* BaEuCd4 (space group P6/mmm): DFT (r2SCAN) electrons per atom (filled shells, Cd 4d) 10, band centre from the Fermi level (filled shells, Cd 4d) -8.99 eV
* FePt₅ (space group C2/m, No. 12): DFT (r2SCAN) shear modulus 84.0 GPa, Young's modulus 227 GPa, Poisson ratio 0.35, density 19.1 g/cm³, hydrostatic bulk modulus 251 GPa, universal anisotropy index 0.48
* AgCd2InS4 (space group I-42m), In on Cd's site: r²SCAN+rVV10 with HSE06 band edges transition level above valence band (+1/0) 1.74 eV, transition level below conduction band (+1/0) 0.02 eV
* NiAs-type IrSn (space group P6₃/mmc, No. 194), under an applied pressure of 3 GPa: GAM lowest optical phonon at the zone centre (negative if imaginary) 107.2 cm⁻¹
* TmVO3 (space group Pnma): r²SCAN+U isochoric specific heat at 298 K 0.359 J/(g K)
* GaSeY₂ (space group P6₃/mmc, No. 194): r²SCAN+rVV10 bulk modulus 71 GPa
* CaO₆Pb₂Sr (space group Pmc2₁, No. 26): hybrid DFT (HSE06) calculated band gap 1.55 eV
* SnS(100) on In₆S₇(001): r²SCAN+rVV10 work of separation 0.254 J/m², shortest distance across 3.27 Å, interface dipole -0.0518 eV
* Ag₃AlY (space group P2₁/m, No. 11): DFT (r2SCAN) electrons per atom (filled shells, Y 4d) 2.1, band centre from the Fermi level (filled shells, Y 4d) -2.28 eV, electrons per atom (filled shells, Ag 4d) 9.8, band centre from the Fermi level (filled shells, Ag 4d) -5.38 eV, electrons per atom (filled shells, Al 3p) 2.6, band centre from the Fermi level (filled shells, Al 3p) -3.09 eV
* NO₂Tl (space group P3₁21, No. 152): DFT (r2SCAN) (remark: signs depend on the cell's orientation) piezoelectric stress coefficient (e11) -0.14 C/m², piezoelectric stress coefficient (e14) 0.06 C/m²
* BiInSe₃ (space group Cmc2₁, No. 36), conduction-band electrons: r²SCAN with spin–orbit coupling (remark: The undoped crystal's own electrons and holes change the coefficient by 10 μV/K or more up to 10¹⁸ per cm³ at 900 K, and the second set's often at heavier doping and lower temperature too. Those values hang on the gap, and on giving electrons and holes the same relaxation time. r2SCAN usually makes a gap too narrow. HSE06 gives these bands a gap of 1.15 eV) Seebeck coefficient at 600 K (doping 1e+18 per cm³) -476 μV/K, Seebeck coefficient at 600 K (doping 1e+19 per cm³) -289 μV/K, Seebeck coefficient at 600 K (doping 1e+20 per cm³) -161 μV/K, Seebeck coefficient at 600 K (doping 1e+21 per cm³) -82 μV/K
* In2SiTe6 (space group C2/c): r²SCAN+rVV10 mean Bader basin volume (In) 22.8 Å³, mean Bader basin volume (Si) 15.8 Å³, mean Bader basin volume (Te) 43.7 Å³
* C₁₂H₈CaN₂O₆ (space group P2₁/c, No. 14): r²SCAN+rVV10 field gradient Vzz (Ca) -1.31 ×10²¹ V/m², field gradient's asymmetry (Ca) 0.93, quadrupole coupling size (Ca) 1.29 MHz, highest NQR line (Ca) 0.251 MHz, field gradient Vzz (N) 3.98 ×10²¹ V/m², field gradient's asymmetry (N) 0.03
* IrO₆Sr₂Yb (space group P2₁/c, No. 14): DFT (r2SCAN) mean Bader basin volume (Sr) 16.4 Å³, mean Bader basin volume (Yb) 11.7 Å³, mean Bader basin volume (Ir) 11.0 Å³, mean Bader basin volume (O) 13.2 Å³
* MgAgCu2 (space group P4/mmm), on the lattice of MgRhCu2: DFT (r2SCAN) resistivity times mean free path, ρλ (in the basal plane) 7.453 10⁻¹⁶ Ω m², resistivity times mean free path, ρλ (along c) 7.487 10⁻¹⁶ Ω m²
* AsLiOPa (space group P4/nmm, No. 129): DFT (r2SCAN) electrons per atom (filled shells, Pa 6d) 2.0, band centre from the Fermi level (filled shells, Pa 6d) -5.30 eV, electrons per atom (filled shells, Pa 5f) 1.8, band centre from the Fermi level (filled shells, Pa 5f) -1.93 eV, electrons per atom (filled shells, As 4s) 1.5, band centre from the Fermi level (filled shells, As 4s) -10.99 eV